DFT results

When TiSi₂C₃ (P3m1) (at 5 GPa) is calculated with DFT (PBEsol) (remark: without LO-TO splitting), the highest Γ-point phonon frequency is 844 cm⁻¹.